Formula & Space group & Theory & Result \\
\hline
monoclinic KAgAsCl₆ & C2, No. 5 & DFT (PBEsol) & unit cell volume (18 atoms) 515.5 Å³; volume per atom 28.64 Å³ \\
trigonal MgIrSn₃ & P3₁21, No. 152 & DFT (PBE) & unit cell volume 346.6 Å³; number of formula units Z 3 \\
HgWO4 & C2/c & r²SCAN+rVV10 & unit cell volume (24 atoms) 319.9 Å³; volume per atom 13.33 Å³ \\
TeAsBr & P63mc & DFT (LDA) & unit cell volume 162.1 Å³; number of formula units Z 2; volume per atom 27.02 Å³ \\
Li4O & P-3m1 & DFT (r2SCAN) & unit cell volume (Z = 16) 1078 Å³ \\
rhombohedral InGa₂B₂P₅ & R3m, No. 160 & DFT (r2SCAN) & unit cell volume (hexagonal axes) 531.2 Å³; number of formula units Z 3 \\
cubic TaNi₅ & F4̄3m, No. 216 & hybrid DFT (HSE06) & unit cell volume (24 atoms) 276.0 Å³ \\
WGeSi & Cm & DFT (PBEsol) & unit cell volume 340.1 Å³; number of atoms in the cell 24 \\
RbGaP & C2/m & DFT (PBEsol) & unit cell volume (12 atoms) 297.6 Å³ \\
Zr2Nb2BiSb & Cmcm & r²SCAN+SOC & unit cell volume (Z = 4) 522.9 Å³; volume per atom 21.79 Å³ \\
HfCuGa & Immm & PET-OMAD-S (machine-learned potential) & unit cell volume 189.0 Å³; number of atoms in the cell 12; volume per atom 15.75 Å³ \\
monoclinic Co₂Rh₃Pt₂ & C2/m, No. 12 & hybrid DFT (HSE06) & unit cell volume (14 atoms) 196.2 Å³; volume per atom 14.02 Å³ \\
tetragonal Cs₃RbMg₄Bi₄ & I4mm, No. 107 & DFT (PBEsol) & unit cell volume 885.4 Å³; number of atoms in the cell 24; volume per atom 36.89 Å³ \\
rhombohedral Sc₂GaAl₂N₅ & R3̄m, No. 166 & DFT (PBEsol) & unit cell volume (hexagonal axes) 290.1 Å³; number of formula units Z 3 \\
orthorhombic ScUO₃ & Pnma, No. 62 & r²SCAN+U & unit cell volume (Z = 4) 262.8 Å³ \\
tetragonal TaWGe₄ & P4/mmm, No. 123 & DFT (PBEsol) & unit cell volume (Z = 1) 92.16 Å³; volume per atom 15.36 Å³ \\
monoclinic Hg₆S₂Te₃Se & Cm, No. 8 & DFT (r2SCAN) & unit cell volume 749.5 Å³; number of atoms in the cell 24 \\
hexagonal NaNbTe₂ & P6₃/mmc, No. 194 & r²SCAN+rVV10 & unit cell volume (8 atoms) 200.5 Å³ \\
trigonal RbGaBiH & P3m1, No. 156 & hybrid DFT (HSE06) & unit cell volume (4 atoms) 112.6 Å³ \\
MgSnO3 & Cmcm & DFT (r2SCAN) & unit cell volume 216.3 Å³; number of atoms in the cell 20 \\
bcc iron & - & r²SCAN, at 300 K with vibrations & unit cell volume (2 atoms) 23.84 Å³ \\
tetragonal CeAuGeH & P4/nmm, No. 129 & DFT (r2SCAN) & unit cell volume (8 atoms) 137.5 Å³ \\
monoclinic Cd₂ZnS₂Te & Cm, No. 8 & Stillinger-Weber (force field) & unit cell volume (12 atoms) 308.8 Å³; volume per atom 25.73 Å³ \\
LaAu & Pnma & SCAN & unit cell volume 216.6 Å³; number of atoms in the cell 8 \\
tetragonal ZnLaCoAl₂ & P4/mmm, No. 123 & DFT (LDA) & unit cell volume 90.78 Å³; number of atoms in the cell 5 \\
orthorhombic BaCaTi₂O₆ & Amm2, No. 38 & DFT (r2SCAN) & unit cell volume (20 atoms) 254.4 Å³ \\
cubic MgPdF₆ & Fm3̄m, No. 225 & SevenNet-l3i5 (machine-learned potential) & unit cell volume (32 atoms) 488.7 Å³ \\
ScIn2N3 & Imm2 & vdW-DF-C09 & unit cell volume 183.4 Å³; number of formula units Z 2; volume per atom 15.28 Å³ \\
VIn3O4Cl4 & Fmm2 & HSE06+D3(BJ) & unit cell volume 874.3 Å³; number of atoms in the cell 48 \\
Ga2B2NAs3 & Cm & DFT (r2SCAN) & unit cell volume (16 atoms) 244.5 Å³; volume per atom 15.28 Å³ \\
YZr2Zn & P4mm & DFT (r2SCAN) & unit cell volume 92.60 Å³; number of formula units Z 1 \\
monoclinic GdSbO₄ & P2/c, No. 13 & DFT (r2SCAN) & unit cell volume (Z = 2) 155.0 Å³ \\